DFT results

Crystal; Space group; Method; Result
LiGaSi2O6; C2/c; r2SCAN meta-GGA; cell volume V (40 atoms) 406.4 Å³
Sr2SeS2; C2/m; DFT-LDA; "unit cell volume (10 atoms) 255.8 Å³; volume per atom 25.58 Å³"